Computed values

Ba(OH)2·3H2O [Pnma, orthorhombic] was studied in r²SCAN+rVV10, where its highest phonon frequency equals 3694 cm-1, its highest longitudinal phonon frequency at gamma equals 3694 cm-1, its mean phonon frequency equals 1077 cm-1, its Debye temperature of the mean phonon frequency equals 2065 K, its widest phonon gap equals 1038 cm-1 and its zero point energy equals 200.2 meV/atom.